DFT results

tetragonal Ni2P2Y (I4/mmm, #139)
functional: GGA-PBEsol
cell volume V (Z = 2): 136.4 Å³

tetragonal Mo2NiPtTi8 (I4/mmm, #139)
functional: HSE
cell volume V (24 atoms): 373.7 Å³

tetragonal HfO8SiZr2 (I-42m, #121)
functional: HSE
cell volume V (Z = 2): 254.6 Å³

trigonal CuLuTe2 (P3m1, #156)
functional: r²SCAN+rVV10
cell volume V (4 atoms): 107.4 Å³